First-principles data

When MgScV2N (P4/mmm) is calculated with PBEsol, the lowest ω_opt(Γ) (< 0 if imaginary) is 149.5 cm^-1. When 2H-zinc sulfide (+4.5% shear strain between [1-100] and [0001]) is calculated with LDA, the lowest ω_opt(Γ) (< 0 if imaginary) is 68.55 cm^-1. When Ba3GeSn2O9 (P-3m1) (on the lattice of Ba3PbSn2O9) is calculated with r2SCAN, the lowest ω_opt(Γ) (< 0 if imaginary) is 83.74 cm^-1. We ran r2SCAN on As1 P1 Rh3 (I212121) (+2.4% biaxial strain in the (100) plane) and found that its lowest ω_opt(Γ) (< 0 if imaginary) is -80.09 cm^-1. We ran PET-MAD-S 1.6 (machine-learned potential) on Nb2Cu intermetallic (P21/m) and found that its lowest ω_opt(Γ) (< 0 if imaginary) is 88.09 cm^-1. When CdAg6Al intermetallic (P-6m2) is calculated with MACE-MPA-0 (machine-learned potential), the lowest ω_opt(Γ) (< 0 if imaginary) is 39.34 cm^-1. We ran PBEsol on ZrAuAg2 (I-4m2) and found that its lowest ω_opt(Γ) (< 0 if imaginary) is 103.9 cm^-1. When H1 Na1 Se1 Zn1 (R-3m) (+1.5% biaxial strain in the (11-20) plane, other dimensions held) is calculated with PBEsol, the lowest ω_opt(Γ) (< 0 if imaginary) is 44.88 cm^-1, the mean clamped-ion dielectric constant is 5.203 and the static refractive index n(0) averaged over directions is 2.281. We ran PET-MAD-S 1.6 (machine-learned potential) on Ga4NSb3 (Pmm2) and found that its lowest ω_opt(Γ) (< 0 if imaginary) is -67.58 cm^-1. When chalcopyrite magnesium germanium phosphide (+1.6% uniaxial strain along [001]) is calculated with r²SCAN+D3(BJ), the lowest ω_opt(Γ) (< 0 if imaginary) is 112.1 cm^-1, the mean clamped-ion dielectric constant is 8.363 and the static refractive index n(0) averaged over directions is 2.892. When As1 N3 Nb2 Ta2 (Pmm2) is calculated with PET-OMat-S (machine-learned potential), the lowest ω_opt(Γ) (< 0 if imaginary) is 90.89 cm^-1. We ran r2SCAN on Cd1 Cu2 S2 Si1 Te2 (C2) (+1% uniaxial strain along [001]) and found that its lowest ω_opt(Γ) (< 0 if imaginary) is 52.50 cm^-1. When C16H11IO (P1) is calculated with rVV10, the lowest ω_opt(Γ) (< 0 if imaginary) is 33.06 cm^-1. We ran PBEsol on Al1 As1 Ga1 P1 (P3m1) (+3% biaxial strain in the (0001) plane) and found that its lowest ω_opt(Γ) (< 0 if imaginary) is 78.10 cm^-1. When WMn2Ni intermetallic (P4/mmm) is calculated with MACE-MPA-0 (machine-learned potential), the lowest ω_opt(Γ) (< 0 if imaginary) is 124.1 cm^-1. We ran PBEsol on C2 In2 La1 N1 (P-3m1) and found that its lowest ω_opt(Γ) (< 0 if imaginary) is -192.9 cm^-1. We ran PBEsol on Ta3MoO6 (R3) and found that its lowest ω_opt(Γ) (< 0 if imaginary) is 87.50 cm^-1. When MoCu3Zn2 intermetallic (P4/mmm) is calculated with PET-OMat-S (machine-learned potential), the lowest ω_opt(Γ) (< 0 if imaginary) is 80.78 cm^-1. When CdPdAu6 intermetallic (I4/mmm) (at 6 GPa) is calculated with HSE06, the lowest ω_opt(Γ) (< 0 if imaginary) is 62.93 cm^-1. When AlInGa2S4Se2 (P1) (+1.6% uniaxial strain along [010]) is calculated with r2SCAN, the lowest ω_opt(Γ) (< 0 if imaginary) is 46.31 cm^-1. When Au2 Bi1 Cs4 P1 (Amm2) is calculated with r2SCAN, the lowest ω_opt(Γ) (< 0 if imaginary) is 23.13 cm^-1, the mean clamped-ion dielectric constant is 6.516 and the static refractive index n(0) averaged over directions is 2.553. When V2MoS5Te (P3m1) is calculated with r²SCAN+D3(BJ), the lowest ω_opt(Γ) (< 0 if imaginary) is 22.27 cm^-1. We ran r2SCAN on Mo8Al3B (molybdenum aluminum boride) (P422) and found that its lowest ω_opt(Γ) (< 0 if imaginary) is 103.0 cm^-1. When SrZrAg2 intermetallic (P4/mmm) is calculated with PBEsol, the lowest ω_opt(Γ) (< 0 if imaginary) is 77.52 cm^-1. When cubic potassium tantalate (started as P4mm) is calculated with PBEsol (remark: doubtful), the lowest ω_opt(Γ) (< 0 if imaginary) is 80.84 cm^-1. We ran r2SCAN on Sr4CdHgAs4 (strontium cadmium mercury arsenide) (Cm) (+1% biaxial strain in the (001) plane, other dimensions held) and found that its lowest ω_opt(Γ) (< 0 if imaginary) is 44.12 cm^-1. When Ca2AgAu intermetallic (Amm2) is calculated with PET-OMAD-S (machine-learned potential), the lowest ω_opt(Γ) (< 0 if imaginary) is 73.97 cm^-1. We ran PET-OMat-S+D3(BJ) (machine-learned potential) on NiO2 (P63mc) and found that its lowest ω_opt(Γ) (< 0 if imaginary) is 45.42 cm^-1. When CaIrGaSi (R3m) is calculated with PBEsol, the lowest ω_opt(Γ) (< 0 if imaginary) is 129.2 cm^-1, the ρph(300 K) in the ab plane is 17.93 uOhm cm, the 300 K lattice-scattering resistivity along c is 42.29 uOhm cm, the dimensionless electron–phonon coupling λel-ph is 0.556 and the 300 K electron mean free path is 5.617 nm. When SrMgZn2 intermetallic (R-3m) is calculated with HSE06, the lowest ω_opt(Γ) (< 0 if imaginary) is 73.48 cm^-1. When CdPSeS2 (C2/m) is calculated with HSE06+D3, the lowest ω_opt(Γ) (< 0 if imaginary) is 22.29 cm^-1. When O6 Sb1 Sc1 Sr2 (I4/m) (+0.8% biaxial strain in the (110) plane) is calculated with PBEsol, the lowest ω_opt(Γ) (< 0 if imaginary) is -54.38 cm^-1, the mean clamped-ion dielectric constant is 4.294 and the static refractive index n(0) averaged over directions is 2.072.